formula  symmetry  method  unit cell volume [Å³]  number of formula units Z
Cd2SnSiAs4  No. 42  r2SCAN  835.9  4